First-principles data

[mBEEF] PdRbCsSe₂ [No. 44], Oᵢ⁰ defect, 35-atom cell, from the pure elements (remark: doubtful: it includes the strain energy of another functional's geometry): defect formation enthalpy ΔH_f = -1.37 eV
[r2SCAN+rVV10] PtNi2B [Cmcm], neutral Pt-on-B antisite, 24-atom cell, from the pure elements: defect formation enthalpy ΔH_f = 3.93 eV
[r2SCAN+D3(BJ)-ATM] AlIn₅As₆ [No. 157], V_In⁰ defect (site 1 of 2), 36-atom cell, from the pure elements (remark: doubtful): defect formation enthalpy ΔH_f = 3.88 eV
[r²SCAN] Sc2GeN [R-3m], neutral N vacancy, N-rich: defect formation enthalpy ΔH_f = 5.10 eV
[PET-OMat-S (machine-learned potential)] CoAgRb₂Cl₆ [No. 225], Ag_Rb⁰ defect, 40-atom cell, from the pure elements: defect formation enthalpy ΔH_f = 3.77 eV
[HSE] BiCr₂WO₈ [No. 65], W_Cr⁰ defect, 24-atom cell, from the pure elements (remark: doubtful: it includes the strain energy of another functional's geometry): defect formation enthalpy ΔH_f = -0.87 eV
[r²SCAN] Ga₄In₃As₇ [No. 146], V_As⁰ defect (site 2 of 3), 28-atom cell, from the pure elements: defect formation enthalpy ΔH_f = 3.88 eV
[r²SCAN] La2AuSb4 [P-4m2], neutral Sb vacancy, Sb-rich: defect formation enthalpy ΔH_f = 1.07 eV
[LAK] TiLaGe₃ [No. 194], Bᵢ⁰ defect, 30-atom cell, from the pure elements (remark: doubtful: it includes the strain energy of another functional's geometry): defect formation enthalpy ΔH_f = 2.95 eV
[r²SCAN] InSbTe₂ [No. 123], V_Sb⁰ defect, 32-atom cell, from the pure elements (remark: doubtful): defect formation enthalpy ΔH_f = -0.37 eV
[r²SCAN] Fr₂AsOF₅ [No. 107], V_F⁰ defect (site 1 of 2), 36-atom cell, from the pure elements: defect formation enthalpy ΔH_f = 4.23 eV
[GGA-PBEsol] AgY₅Mg₄ [No. 123], V_Mg⁰ defect (8-fold site), 40-atom cell, from the pure elements: defect formation enthalpy ΔH_f = 1.58 eV
[r²SCAN] columbite-type V₂MgO₆, Vac_V⁰ defect, V-rich: defect formation enthalpy ΔH_f = 12.16 eV
[r2SCAN+U] ZrMnLu₂O₆ [No. 14], V_O⁰ defect, O-rich: defect formation enthalpy ΔH_f = 6.62 eV
[LDA] Pt5S4Se5Te [P3m1], neutral S-on-Se antisite (site 4 of 5), 45-atom cell, from the pure elements (remark: doubtful: it includes the strain energy of another functional's geometry): defect formation enthalpy ΔH_f = -0.31 eV
[GGA-PBEsol] PbRb₄Br₆ [No. 167], V_Br⁰ defect, 44-atom cell, from the pure elements: defect formation enthalpy ΔH_f = 3.28 eV
[r2SCAN+rVV10] GaIn₅P₂As₄ [No. 156], Ga_In⁰ defect (site 2 of 5), 36-atom cell, from the pure elements: defect formation enthalpy ΔH_f = -0.20 eV
[SCAN+rVV10] Zn₂Cu₂Sr₃As₄ [No. 164], Cu_As⁰ defect (3-fold site), 33-atom cell, from the pure elements (remark: doubtful: it includes the strain energy of another functional's geometry): defect formation enthalpy ΔH_f = 3.54 eV
[r²SCAN] Sr2AgGe3 [Fmmm], neutral Sr vacancy, site 8f at 0.25 0.25 0.25, Sr-rich: defect formation enthalpy ΔH_f = 3.13 eV
[r2SCAN+rVV10] NiCoFe₅Mn [No. 71], Hᵢ⁰ defect, 32-atom cell, from the pure elements (remark: doubtful: it includes the strain energy of another functional's geometry): defect formation enthalpy ΔH_f = 0.34 eV
[GGA-PBEsol] Ga₄InNAs₄ [No. 160], V_N⁰ defect, 40-atom cell, from the pure elements: defect formation enthalpy ΔH_f = 0.88 eV
[HSE] TaNbO5 [C2], neutral Nb vacancy, 28-atom cell, from the pure elements (remark: doubtful: it includes the strain energy of another functional's geometry): defect formation enthalpy ΔH_f = 13.51 eV
[r²SCAN] AgIn₅Hf₂B₈O₂₄ [No. 176], V_O⁰ defect, O-rich: defect formation enthalpy ΔH_f = 5.79 eV
[GGA-PBEsol] MgZr2Rh [P4mm], neutral Mg vacancy, 32-atom cell, from the pure elements: defect formation enthalpy ΔH_f = 2.38 eV